{"compound": "Al", "space_group": "Cmcm", "method": "PBEsol", "lowest optical-branch frequency at the BZ center (negative for an imaginary mode) [cm-1]": 141.4}
{"compound": "Pt (111) coating on IrO2 (101)", "method": "r2SCAN+rVV10", "work of separation W_sep [J/m2]": 2.34, "work of adhesion (capped at twice the metal surface energy) [J/m2]": 2.34, "θ_c [degrees]": 83, "interfacial spacing d [angstrom]": 1.82}
{"compound": "KNaLaNbO5", "space_group": "P4/nmm", "method": "r²SCAN", "electron Fröhlich coupling constant": 3.75, "E_b (electron polaron) [meV]": 201, "e⁻ polaron eff. mass [m0]": 2.2, "Fröhlich polaron coupling constant for holes": 7.13, "average ħω_LO [meV]": 51}
{"compound": "amorphous Ta2O5-ZrO2-Al2O3 (molar ratio 57.6:30.5:11.9)", "method": "r2SCAN+rVV10", "remark": "a learned potential made the glass", "Cahill-Watson-Pohl minimum thermal conductivity at T = 300 K [W/m-K]": 0.82, "κ_min (Cahill-Pohl, high-T limit) [W/m-K]": 0.90, "longitudinal speed of sound [km s⁻¹]": 4.34, "shear wave speed [km s⁻¹]": 2.34}
{"compound": "Co2Ni3Ag", "space_group": "P4/mmm", "system": "under biaxial strain of +0.75% in the (001) plane", "method": "HSE06", "volume per atom [Å3/atom]": 12.9}
{"compound": "ordered Ga0.75Al0.25Sb(102) surface", "space_group": "I-42m", "method": "r²SCAN", "surface ionization potential (IP) [eV]": 4.81}
{"compound": "Pt7InSb2", "space_group": "I4/mmm", "method": "r²SCAN", "Sb 5s orbital occupancy per atom": 1.6, "Sb 5s-band center vs. E_F (occupied states) [eV]": -10.57, "Sb 5p orbital occupancy per atom": 3.2, "Sb 5p-band center vs. E_F (occupied states) [eV]": -4.84}
{"compound": "Zn2Ge2AsP3(001) surface", "space_group": "C2", "system": "Zn-terminated, with P beneath and, on the other side, As-terminated, with Zn beneath", "method": "r²SCAN", "average surface formation energy [J/m2]": 1.02, "mean direction-averaged surface stress (tensile positive) [N/m]": 1.6}